DFT results

Formula  Symmetry  Theory  Remark  Result
CuYOS  No. 129  r2SCANh  -  total spin moment 0.00 μB/formula unit
NiZrF₆ (nickel zirconium fluoride)  No. 225  MS2  other calculations of this phase find no net moment  total magnetic moment 2.0 μB/formula unit
MnZnCu2Te4  P-42m  r2SCAN  not the ground state  net magnetic moment 0.00 μB per formula unit
CoPtCu intermetallic  No. 129  optB88-vdW  -  total spin moment 1.90 μB per formula unit
Mn3Fe4  I4/mmm  r2SCAN  -  total magnetic moment per formula unit 12.20 μB
NaMn₂N₃ (sodium manganese nitride)  No. 36  r2SCAN  -  magnetic moment 0.00 μB/formula unit
Hg₇Cd₂₄GaSe₃₂ (mercury cadmium gallium selenide)  No. 215  r2SCAN+rVV10  -  total magnetic moment 0.00 μB per formula unit
YCO₃Cl  No. 187  r2SCAN  -  magnetic moment 0.00 μB/formula unit
Rb₄ScNp₃S₈ (rubidium scandium neptunium sulfide)  No. 166  r2SCAN+rVV10  -  total spin moment 12.0 μB per formula unit
CaCrF₆ (calcium chromium fluoride)  No. 166  HSE06  another spin order may be lower  magnetic moment per formula unit 2.0 μB
Mn₅Ga₃ intermetallic  No. 193  AM05  -  total spin moment per formula unit 13.94 μB
Ti₃IrO (titanium iridium oxide)  No. 62  r2SCAN  -  magnetic moment 0.00 μB per formula unit